Calculated properties

MoH2 (Fm-3m) (spin-orbit: if heavy) was studied in r2SCAN with the coupling to phonons, where its Sommerfeld coefficient γ (r2SCAN, SOC-corrected where applicable) equals 5.36 mJ/(mol K²).
Within r2SCAN with the coupling to phonons, In5 Zr4 (No. 139) is found to have a Sommerfeld coefficient γ (r2SCAN, SOC-corrected where applicable) of 32.57 mJ/(mol K²).
MoB3 (molybdenum triboride) (No. 166) was studied in r2SCAN with the coupling to phonons, where its Sommerfeld coefficient γ (r2SCAN, SOC-corrected where applicable) equals 1.33 mJ/(mol K²).